Simulation summary

## Fe$_3$Y$_2$Ba$_3$O$_{12}$ (P1)
r2SCAN+U results
crystallographic density D$_x$: 5.62 g/cm³
energy above the lowest-energy combination of other phases: 71 meV per atom

## HgC$_2$N$_2$ (I$\bar{4}$2d)
r2SCAN+rVV10 results
computed min. direct gap: 5.14 eV

## Fe$_2$Pb$_2$O$_5$ (Fdd2)
r2SCAN+U results
crystallographic density D$_x$: 6.91 g/cm³
energy above the lowest-energy combination of other phases: 91 meV per atom
measured: Fe2Pb2O5 (tetragonal): density 8.18 g/cm³

## GeAsTe (P3m1)
r²SCAN results
atomic volume: 23.2 Å³/atom